Computed values

monoclinic PtN2S2 (C2/m), hole-type charge carriers
functional: r²SCAN + spin-orbit coupling
Seebeck coefficient S at T = 900 K and doping concentration 1e+18 cm⁻³: 866 uV/K
Seebeck coefficient S at T = 900 K and doping concentration 1e+19 cm⁻³: 668 uV/K
Seebeck coefficient S at T = 900 K and doping concentration 1e+20 cm⁻³: 470 uV/K
Seebeck coefficient S at T = 900 K and doping concentration 1e+21 cm⁻³: 270 uV/K

monoclinic IGZO (P2/m), zinc divacancy (V_{Zn}–V_{Zn}), modeled as an ordered alloy
functional: DFT-HSE06
remark: v_Zn–v_Zn can rearrange into a lower defect
net spin magnetic moment m_s at defect charge -1: 1 Bohr magnetons
net spin magnetic moment m_s at defect charge -3: 1 Bohr magnetons

Li2HfO3 (C2/c), Al on Hf's site
functional: DFT-HSE06
acceptor level (−1/0) above E_v: 0.98 eV
acceptor level (−1/0) below E_c: 5.03 eV

tetragonal Ga4IrCo3 (I4/mmm)
functional: DFT-r2SCAN
saturation magnetisation μ_0M_s: 0.054 T
P(E_F): -8 %

Hf2V3Ga (R-3m)
functional: DFT-r2SCAN
magnetic moment per atom: 0.2 μB/atom

cubic CoV (Fd-3m)
functional: DFT-r2SCAN
formation energy per atom: 0.0 eV atom⁻¹

Ca5Ta4O15 (P-3c1)
functional: DFT-HSE06
high-frequency dielectric constant ε_∞: 4.02
RI: 2.00
birefringence: 0.104
below-gap reflectance: 0.112
optical polarizability: 35.7 Å³ per formula unit

orthorhombic AmHgFrSe3 (Cmcm)
functional: r²SCAN+rVV10
calculated E_gap: 0.0 eV